DFT results

Task: estimate the r²SCAN+U result for Ba2ZnNpO6 in Fm-3m.
Answer: conventional cell volume 584.4 Å³ and number of atoms in the cell 40

Task: estimate the PBEsol result for Sn4Si3GeO16 in Immm.
Answer: conventional cell volume (48 atoms) 486.4 Å³

Q: What does PBE give for scheelite hafnium germanate?
A: The conventional cell volume (Z = 4) is 255.0 Å³.

Task: estimate the r2SCAN result for Ti3Ni2Zn3 in P-62m.
Answer: conventional cell volume 114.1 Å³ and number of formula units Z 1

Q: What does r2SCAN give for Nb8CuAg3 in I4mm?
A: The conventional cell volume (24 atoms) is 417.1 Å³ and the volume per atom is 17.38 Å³.

Q: What does r²SCAN+D3(BJ) give for Sr6TeSe2I6 in C2/m?
A: The conventional cell volume is 1196 Å³ and the number of formula units Z is 2.

Q: What does PBE give for rutile-type cobalt(II) fluoride?
A: The conventional cell volume (Z = 2) is 72.12 Å³ and the volume per atom is 12.02 Å³.

Q: What does r2SCAN give for Sr2Mg12Pd7 in P-6?
A: The conventional cell volume is 429.7 Å³, the number of formula units Z is 1 and the volume per atom is 20.46 Å³.

Q: What does SevenNet-l3i5 (machine-learned potential) give for MgZn2Se3 in P3m1?
A: The conventional cell volume (Z = 1) is 148.5 Å³.

Task: estimate the r2SCAN result for Cr2InB2 in Cmmm.
Answer: conventional cell volume 107.0 Å³ and number of formula units Z 2

Task: estimate the PET-OMAD-S (machine-learned potential) result for AuGaO2 in P63/mmc.
Answer: conventional cell volume (8 atoms) 95.58 Å³

Task: estimate the SOGGA result for B4NAs3 in Pmm2.
Answer: conventional cell volume (8 atoms) 91.22 Å³

Task: estimate the PBEsol result for Ag2Cd3HgAl2S8 in Pm.
Answer: conventional cell volume 366.0 Å³ and number of formula units Z 1

Task: estimate the AM05 result for Cd2Hg4Se3S3 in P1.
Answer: conventional cell volume 321.0 Å³, number of atoms in the cell 12 and volume per atom 26.75 Å³

Task: estimate the HSE06 result for YCuO3 in R-3c.
Answer: conventional cell volume (hexagonal axes, 30 atoms) 317.8 Å³

Task: estimate the PBEsol result for ZnAl2Te4 in I-4.
Answer: conventional cell volume (Z = 2) 418.6 Å³ and volume per atom 29.90 Å³

Task: estimate the SCAN result for NbPt3 in P63/mmc.
Answer: conventional cell volume 121.5 Å³ and number of atoms in the cell 8

Q: What does WC give for AlGa in Cmcm?
A: The conventional cell volume (8 atoms) is 146.8 Å³ and the volume per atom is 18.35 Å³.

Task: estimate the r2SCAN result for CaSn2F11 in Ibam.
Answer: conventional cell volume 906.6 Å³ and number of atoms in the cell 56

Task: estimate the PET-OMAD-S (machine-learned potential) result for GaAlPSb in P2221.
Answer: conventional cell volume 193.8 Å³ and number of formula units Z 2

Q: What does PBE give for InAu2Sb in P-6m2?
A: The conventional cell volume is 94.66 Å³ and the number of formula units Z is 1.

Q: What does SevenNet-l3i5 (machine-learned potential) give for Nb5MoCo4 in P4/mmm?
A: The conventional cell volume (Z = 1) is 151.5 Å³ and the volume per atom is 15.15 Å³.

Task: estimate the r2SCAN result for LuFe4Si2 in P42/mnm.
Answer: conventional cell volume (14 atoms) 195.3 Å³

Q: What does PBEsol give for PdAgO2 in Pmmm?
A: The conventional cell volume is 53.55 Å³ and the number of formula units Z is 1.